We ran r²SCAN on M-Nb$_2$O$_5$ and found that its net magnetic moment is 0.0 μB per atom.